Simulation summary

C8H12Cl6N4O2Re (space group P21/c) was studied in r2SCAN+rVV10, where its net magnetic moment μ equals 0.09 μB/atom.

Within BEEF-vdW, the (10-10) surface of Co5Ni (space group P-62m) (14.8 Å film) is found to have a net magnetic moment μ of 1.50 μB/atom.

Within r2SCAN+rVV10, the magnesium plutonium bromide MgPuBr6 (space group P-31m) is found to have a net magnetic moment μ of 0.00 μB/atom.

AlNaPo2 (space group I-42d) was studied in r2SCAN meta-GGA, where its net magnetic moment μ equals 0.00 μB/atom.

Within r2SCAN meta-GGA, the manganese gallium sulfide Mn2GaS4 (space group Fd-3m) is found to have a net magnetic moment μ of 1.28 μB/atom.

intermetallic CrMn4Ga (space group C2/m) was studied in r2SCAN meta-GGA, where its net magnetic moment μ equals 0.00 μB/atom.

Within r2SCAN meta-GGA, the strontium oxide Sr3O2 (space group P-1) (remark: the magnetic order is undecided) is found to have a net magnetic moment μ of 0.01 μB/atom.

Within r2SCAN meta-GGA, europium orthotantalate (space group C2/c) is found to have a net magnetic moment μ of 1.00 μB/atom.

Within r2SCAN+U, the copper magnesium oxide CuMg9O10 (space group C2/m) is found to have a net magnetic moment μ of 0.00 μB/atom.

Within r2SCAN meta-GGA, Zr3B4 (space group Immm) (remark: the magnetic order is undecided) is found to have a net magnetic moment μ of 0.03 μB/atom.

Within OFR2, MnPt2Ni2 (space group C2/m) is found to have a net magnetic moment μ of 1.07 μB/atom.

MoCrSi4C6 (space group P3m1) was studied in HSE06 hybrid DFT, where its net magnetic moment μ equals 0.17 μB/atom.

Within r2SCAN meta-GGA, the strontium gold oxide SrAu2O4 (space group I41/a) is found to have a net magnetic moment μ of 0.00 μB/atom.

intermetallic MnCo5Zn2 (space group I4/mmm) was studied in r2SCAN meta-GGA, where its net magnetic moment μ equals 0.00 μB/atom.

LiZn5Ni24O30 (space group C2/m) was studied in r2SCAN+U, where its net magnetic moment μ equals 0.00 μB/atom.

GeAsS (space group P-1) was studied in r2SCAN+rVV10, where its net magnetic moment μ equals 0.00 μB/atom.